{"compound": "La3Ni3Ir", "space_group": "Cmcm", "method": "r2SCAN", "real dielectric function ε_1(633 nm)": 2.0, "imaginary dielectric function ε_2(633 nm)": 26}
{"compound": "Hf3Ir2PdAl3", "space_group": "P-62m", "method": "r2SCAN", "real dielectric function ε_1(633 nm)": 5.0, "imaginary dielectric function ε_2(633 nm)": 25}
{"compound": "La3Pd4Ga4", "space_group": "Immm", "method": "r2SCAN", "real dielectric function ε_1(633 nm)": -4.6, "imaginary dielectric function ε_2(633 nm)": 9.5}
{"compound": "Ti3Cu2Ga", "space_group": "P4/mmm", "method": "r2SCAN", "real dielectric function ε_1(633 nm)": 1.4, "imaginary dielectric function ε_2(633 nm)": 16}
{"compound": "La3Mg4Al2", "space_group": "C2/m", "method": "r2SCAN", "real dielectric function ε_1(633 nm)": -5.6, "imaginary dielectric function ε_2(633 nm)": 23}
{"compound": "Ni5Cu2Zn5", "space_group": "C2/m", "method": "r2SCAN", "real dielectric function ε_1(633 nm)": -6.8, "imaginary dielectric function ε_2(633 nm)": 14}
{"compound": "SrLaMg6", "space_group": "Amm2", "method": "r2SCAN", "real dielectric function ε_1(633 nm)": -12, "imaginary dielectric function ε_2(633 nm)": 14}
{"compound": "CaTa4S8", "space_group": "P6_3/mmc", "method": "r2SCAN", "real dielectric function ε_1(633 nm)": 9.1, "imaginary dielectric function ε_2(633 nm)": 1.7}
{"compound": "SrAg6Al4", "space_group": "P-6m2", "method": "r2SCAN", "real dielectric function ε_1(633 nm)": -13, "imaginary dielectric function ε_2(633 nm)": 12}
{"compound": "Nb2Co2Ga", "space_group": "Immm", "method": "r2SCAN", "real dielectric function ε_1(633 nm)": 1.9, "imaginary dielectric function ε_2(633 nm)": 24}
{"compound": "LaZnAl", "space_group": "Imma", "method": "r2SCAN", "real dielectric function ε_1(633 nm)": -5.3, "imaginary dielectric function ε_2(633 nm)": 27}
{"compound": "Sr3Zn4Sn4", "space_group": "Immm", "method": "r2SCAN", "real dielectric function ε_1(633 nm)": 11, "imaginary dielectric function ε_2(633 nm)": 25}
{"compound": "Ti4GeSi", "space_group": "P4/mcc", "method": "r2SCAN", "real dielectric function ε_1(633 nm)": 1.5, "imaginary dielectric function ε_2(633 nm)": 21}
{"compound": "Ni9Ge2S2", "space_group": "I-4m2", "method": "r2SCAN", "real dielectric function ε_1(633 nm)": -13, "imaginary dielectric function ε_2(633 nm)": 23}
{"compound": "LaRuIrP2", "space_group": "I-4m2", "method": "r2SCAN", "real dielectric function ε_1(633 nm)": 7.9, "imaginary dielectric function ε_2(633 nm)": 16}
{"compound": "La3Rh2", "space_group": "P-3m1", "method": "r2SCAN", "real dielectric function ε_1(633 nm)": 4.1, "imaginary dielectric function ε_2(633 nm)": 19}
{"compound": "Ni12Sn3Sb", "space_group": "P4/mmm", "method": "r2SCAN", "real dielectric function ε_1(633 nm)": -13, "imaginary dielectric function ε_2(633 nm)": 20}
{"compound": "Co2VSi", "space_group": "P4/mmm", "method": "r2SCAN", "real dielectric function ε_1(633 nm)": 11, "imaginary dielectric function ε_2(633 nm)": 23}
{"compound": "VRh8Ga2", "space_group": "C2/m", "method": "r2SCAN", "real dielectric function ε_1(633 nm)": -17, "imaginary dielectric function ε_2(633 nm)": 41}
{"compound": "La2Ir4AgGe3", "space_group": "P-4m2", "method": "r2SCAN", "real dielectric function ε_1(633 nm)": 0.45, "imaginary dielectric function ε_2(633 nm)": 21}
{"compound": "TiNiRuZn", "space_group": "Pmmm", "method": "r2SCAN", "real dielectric function ε_1(633 nm)": 8.7, "imaginary dielectric function ε_2(633 nm)": 37}
{"compound": "La3Au2In", "space_group": "P4/mmm", "method": "r2SCAN", "real dielectric function ε_1(633 nm)": -6.8, "imaginary dielectric function ε_2(633 nm)": 20}
{"compound": "TlCu3S3", "space_group": "Pm-3n", "method": "r2SCAN", "real dielectric function ε_1(633 nm)": 2.7, "imaginary dielectric function ε_2(633 nm)": 1.5}
{"compound": "Ir3Ga7", "space_group": "Im-3m", "method": "r2SCAN", "real dielectric function ε_1(633 nm)": 0.31, "imaginary dielectric function ε_2(633 nm)": 7.0}